{"formula": "Fe8CoRuRh6", "sg": "Pm-3m", "xc": "DFT-r2SCAN", "cell volume V (16 atoms) [Å³]": 211.4}
{"formula": "pseudobrookite MgTi2O5", "xc": "r²SCAN+rVV10", "cell volume V [Å³]": 361.0, "number of formula units Z": 4}
{"formula": "Zr4VGe3", "sg": "I4/mcm", "xc": "DFT-HSE06", "cell volume V (32 atoms) [Å³]": 578.8}
{"formula": "TmPdPtSn", "sg": "F-43m", "xc": "DFT-PBE", "cell volume V (Z = 4) [Å³]": 307.7, "volume per atom [Å³]": 19.23}
{"formula": "3R-NbS2", "sg": "R3m", "xc": "GFN1-xTB (tight binding)", "cell volume V (hexagonal axes, Z = 3) [Å³]": 143.4}
{"formula": "LaGe2", "sg": "P6/mmm", "xc": "DFT-r2SCAN", "cell volume V (3 atoms) [Å³]": 72.57, "volume per atom [Å³]": 24.19}
{"formula": "Nb4CN3", "sg": "Cmmm", "xc": "LAK", "cell volume V (16 atoms) [Å³]": 179.5, "volume per atom [Å³]": 11.22}
{"formula": "Cd2Hg4S3Se3", "sg": "P3m1", "xc": "DFT-r2SCAN", "cell volume V [Å³]": 331.9, "number of formula units Z": 1, "volume per atom [Å³]": 27.65}
{"formula": "Ge", "xc": "DFT-PBEsol", "cell volume V (8 atoms) [Å³]": 182.6}
{"formula": "HfSnS4", "sg": "Cmmm", "xc": "PET-OMat-S (machine-learned potential)", "cell volume V [Å³]": 280.3, "number of formula units Z": 2, "volume per atom [Å³]": 23.36}
{"formula": "2H-WSe2", "sg": "P63/mmc", "xc": "GFN1-xTB (tight binding)", "cell volume V [Å³]": 113.1, "number of formula units Z": 2}
{"formula": "SrScS2", "sg": "R-3m", "xc": "DFT-r2SCAN", "cell volume V (hexagonal axes) [Å³]": 261.4, "number of formula units Z": 3}
{"formula": "MnTiF6", "sg": "R-3", "xc": "AM05", "cell volume V (hexagonal axes) [Å³]": 349.4, "number of formula units Z": 3}
{"formula": "Hg3Be2S5", "sg": "R3m", "xc": "MACE-MPA-0+D3(BJ) (machine-learned potential)", "cell volume V (hexagonal axes) [Å³]": 615.6, "number of formula units Z": 3, "volume per atom [Å³]": 20.52}
{"formula": "WCr2P3", "sg": "P-6m2", "xc": "MACE-MPA-0 (machine-learned potential)", "cell volume V [Å³]": 77.08, "number of atoms in the cell": 6}
{"formula": "LaPtPb2Si", "sg": "I4mm", "xc": "HISS", "cell volume V (Z = 2) [Å³]": 242.6, "volume per atom [Å³]": 24.26}